Simulation summary

Q: What does DFT (r2SCAN) give for In5Ru2Y4 (P2/m)?
A: The interband ε2 (3 eV) is 11 and the interband ε2 (5 eV) is 6.8.

Q: What does DFT (r2SCAN) give for In3IrNb12 (Pmmm)?
A: The interband ε2 (0.5 eV) is 147, the interband ε2 (0.75 eV) is 68, the interband ε2 (1 eV) is 48, the interband ε2 (1.25 eV) is 44, the interband ε2 (1.5 eV) is 37 and the interband ε2 (2 eV) is 31.

Task: estimate the DFT (r2SCAN) result for GdH2 (Fm-3m).
Answer: interband ε2 (0.5 eV) 3.2, interband ε2 (0.75 eV) 22, interband ε2 (1 eV) 12, interband ε2 (1.25 eV) 4.6, interband ε2 (1.5 eV) 3.9 and interband ε2 (2 eV) 2.9

Q: What does DFT (r2SCAN) give for Al3Ga3Zn (P6_3/m)?
A: The interband ε2 (3 eV) is 2.2 and the interband ε2 (5 eV) is 0.72.

Task: estimate the DFT (r2SCAN) result for Rh3ScB2 (P6/mmm).
Answer: interband ε2 (0.5 eV) 36, interband ε2 (0.75 eV) 37, interband ε2 (1 eV) 23, interband ε2 (1.25 eV) 21, interband ε2 (1.5 eV) 16 and interband ε2 (2 eV) 16

Q: What does r2SCAN+rVV10 give for La4SbSe2S (Imma)?
A: The interband ε2 (0.5 eV) is 37, the interband ε2 (0.75 eV) is 12, the interband ε2 (1 eV) is 6.1, the interband ε2 (1.25 eV) is 3.2, the interband ε2 (1.5 eV) is 2.5 and the interband ε2 (2 eV) is 2.8.

Task: estimate the DFT (r2SCAN) result for La5Cu2Au3Al15 (I4mm).
Answer: interband ε2 (0.5 eV) 23, interband ε2 (0.75 eV) 53, interband ε2 (1 eV) 37, interband ε2 (1.25 eV) 32, interband ε2 (1.5 eV) 28 and interband ε2 (2 eV) 24

Task: estimate the DFT (r2SCAN) result for AlRuSi (P-1).
Answer: interband ε2 (3 eV) 19 and interband ε2 (5 eV) 18

Task: estimate the DFT (r2SCAN) result for InZn6Mg6 (Immm).
Answer: interband ε2 (3 eV) 4.9 and interband ε2 (5 eV) 1.1

Task: estimate the DFT (r2SCAN) result for Au7Sb3 (Immm).
Answer: interband ε2 (3 eV) 8.3 and interband ε2 (5 eV) 4.2

Q: What does DFT (r2SCAN) give for ZnAgCuMg (F-43m)?
A: The interband ε2 (3 eV) is 15 and the interband ε2 (5 eV) is 2.8.

Q: What does DFT (r2SCAN) give for Ga5Ir (I4/mcm)?
A: The interband ε2 (3 eV) is 27 and the interband ε2 (5 eV) is 11.

Q: What does DFT (r2SCAN) give for RhLi4H6 (R-3c)?
A: The interband ε2 (0.5 eV) is 15, the interband ε2 (0.75 eV) is 13, the interband ε2 (1 eV) is 6.3, the interband ε2 (1.25 eV) is 9.9, the interband ε2 (1.5 eV) is 7.0 and the interband ε2 (2 eV) is 0.46.

Task: estimate the DFT (r2SCAN) result for AlGa3Sr3 (C2/m).
Answer: interband ε2 (0.5 eV) 46, interband ε2 (0.75 eV) 22, interband ε2 (1 eV) 17, interband ε2 (1.25 eV) 23, interband ε2 (1.5 eV) 20 and interband ε2 (2 eV) 17

Task: estimate the DFT (r2SCAN) result for Au4HfSc (P4/mmm).
Answer: interband ε2 (0.5 eV) 10, interband ε2 (0.75 eV) 12, interband ε2 (1 eV) 16, interband ε2 (1.25 eV) 18, interband ε2 (1.5 eV) 16 and interband ε2 (2 eV) 19

Task: estimate the DFT (r2SCAN) result for AlCuNi (Pnma).
Answer: interband ε2 (3 eV) 9.0 and interband ε2 (5 eV) 8.3

Task: estimate the r2SCAN+rVV10 result for IrLa3S2 (I4/mmm).
Answer: interband ε2 (3 eV) 8.1 and interband ε2 (5 eV) 6.6

Q: What does DFT (r2SCAN) give for AgPd6Sc (P4/mmm)?
A: The interband ε2 (3 eV) is 12 and the interband ε2 (5 eV) is 5.7.

Q: What does DFT (r2SCAN) give for Zr3Zn2Al (Cmmm)?
A: The interband ε2 (0.5 eV) is 29, the interband ε2 (0.75 eV) is 25, the interband ε2 (1 eV) is 25, the interband ε2 (1.25 eV) is 29, the interband ε2 (1.5 eV) is 29 and the interband ε2 (2 eV) is 26.

Q: What does DFT (r2SCAN) give for RhP3 (Im-3)?
A: The interband ε2 (0.5 eV) is 0.31, the interband ε2 (0.75 eV) is 0.12, the interband ε2 (1 eV) is 0.36, the interband ε2 (1.25 eV) is 0.81, the interband ε2 (1.5 eV) is 1.4 and the interband ε2 (2 eV) is 3.6.

Task: estimate the DFT (r2SCAN) result for NbTi3C2 (R-3m).
Answer: interband ε2 (3 eV) 11 and interband ε2 (5 eV) 10

Task: estimate the DFT (r2SCAN) result for Ag4BaGe2 (Cmmm).
Answer: interband ε2 (0.5 eV) 51, interband ε2 (0.75 eV) 36, interband ε2 (1 eV) 24, interband ε2 (1.25 eV) 15, interband ε2 (1.5 eV) 11 and interband ε2 (2 eV) 12

Q: What does r2SCAN+rVV10 give for FeRuS2 (P-4m2)?
A: The interband ε2 (3 eV) is 12 and the interband ε2 (5 eV) is 2.8.

Q: What does DFT (r2SCAN) give for Zn5Ca (Cmcm)?
A: The interband ε2 (3 eV) is 16 and the interband ε2 (5 eV) is 4.4.